SrSc3(BO3)4 (space group R32) / DFT (r2SCAN) / vib. entropy (50 K): 18 J/(mol K) / vib. entropy (100 K): 76 J/(mol K) / vib. entropy (200 K): 212 J/(mol K) / vib. entropy (298 K): 330 J/(mol K) / vib. entropy (600 K): 598 J/(mol K) / vib. entropy (1000 K): 830 J/(mol K)
CuAu-ordered In0.5Ga0.5Sb (space group P-4m2) / r²SCAN+rVV10 / vib. entropy (50 K): 14.2 J/(mol K) / vib. entropy (100 K): 34.0 J/(mol K) / vib. entropy (200 K): 63.0 J/(mol K) / vib. entropy (298 K): 81.8 J/(mol K) / vib. entropy (600 K): 115.8 J/(mol K) / vib. entropy (1000 K): 141.2 J/(mol K)
ordered Mg2Ge0.5Si0.5 (space group P4/mmm) / DFT (r2SCAN) / vib. entropy (50 K): 3.9 J/(mol K) / vib. entropy (100 K): 20.1 J/(mol K) / vib. entropy (200 K): 54.9 J/(mol K) / vib. entropy (298 K): 80.7 J/(mol K) / vib. entropy (600 K): 130.5 J/(mol K) / vib. entropy (1000 K): 168.3 J/(mol K)
InGeF7 (space group P21) / DFT (r2SCAN) / vib. entropy (50 K): 13.5 J/(mol K) / vib. entropy (100 K): 52.2 J/(mol K) / vib. entropy (200 K): 133.2 J/(mol K) / vib. entropy (298 K): 199.8 J/(mol K) / vib. entropy (600 K): 339.3 J/(mol K) / vib. entropy (1000 K): 450.0 J/(mol K)
HfRh3B (space group Pm-3m) / DFT (r2SCAN) / vib. entropy (50 K): 17.0 J/(mol K) / vib. entropy (100 K): 57.0 J/(mol K) / vib. entropy (200 K): 116.5 J/(mol K) / vib. entropy (298 K): 158.0 J/(mol K) / vib. entropy (600 K): 238.0 J/(mol K) / vib. entropy (1000 K): 300.0 J/(mol K)
MoSeS (space group P-3m1) / r²SCAN+rVV10 / vib. entropy (50 K): 4.8 J/(mol K) / vib. entropy (100 K): 18.6 J/(mol K) / vib. entropy (200 K): 49.5 J/(mol K) / vib. entropy (298 K): 74.1 J/(mol K) / vib. entropy (600 K): 122.7 J/(mol K) / vib. entropy (1000 K): 160.2 J/(mol K)
orthoenstatite-type MgGeO3 / DFT (r2SCAN) / vib. entropy (50 K): 3.0 J/(mol K) / vib. entropy (100 K): 15.0 J/(mol K) / vib. entropy (200 K): 49.0 J/(mol K) / vib. entropy (298 K): 80.5 J/(mol K) / vib. entropy (600 K): 152.0 J/(mol K) / vib. entropy (1000 K): 212.0 J/(mol K); vs experimental value: MgGeO3 (phase not stated): standard entropy 70.5 J/(mol K) (298 K)
Ba3As2P (space group P-62m) / r²SCAN+rVV10 / vib. entropy (50 K): 41.4 J/(mol K) / vib. entropy (100 K): 108.0 J/(mol K) / vib. entropy (200 K): 198.0 J/(mol K) / vib. entropy (298 K): 255.0 J/(mol K) / vib. entropy (600 K): 357.6 J/(mol K) / vib. entropy (1000 K): 433.8 J/(mol K)
KSbB2O6 (space group Cc) / DFT (r2SCAN) / vib. entropy (50 K): 13 J/(mol K) / vib. entropy (100 K): 47 J/(mol K) / vib. entropy (200 K): 114 J/(mol K) / vib. entropy (298 K): 170 J/(mol K) / vib. entropy (600 K): 300 J/(mol K) / vib. entropy (1000 K): 413 J/(mol K)
VO(OH)2 (space group C2/c) / r²SCAN+U+rVV10 / vib. entropy (50 K): 2.4 J/(mol K) / vib. entropy (100 K): 12.6 J/(mol K) / vib. entropy (200 K): 40.8 J/(mol K) / vib. entropy (298 K): 67.8 J/(mol K) / vib. entropy (600 K): 135.6 J/(mol K) / vib. entropy (1000 K): 196.8 J/(mol K)
spinel ZnCo2S4 / DFT (r2SCAN) / vib. entropy (50 K): 6.3 J/(mol K) / vib. entropy (100 K): 32.2 J/(mol K) / vib. entropy (200 K): 98.0 J/(mol K) / vib. entropy (298 K): 153.3 J/(mol K) / vib. entropy (600 K): 265.3 J/(mol K) / vib. entropy (1000 K): 352.1 J/(mol K)
IrSF (space group R3m) / r²SCAN+rVV10 / vib. entropy (50 K): 7.2 J/(mol K) / vib. entropy (100 K): 21.6 J/(mol K) / vib. entropy (200 K): 51.0 J/(mol K) / vib. entropy (298 K): 75.0 J/(mol K) / vib. entropy (600 K): 123.0 J/(mol K) / vib. entropy (1000 K): 160.2 J/(mol K)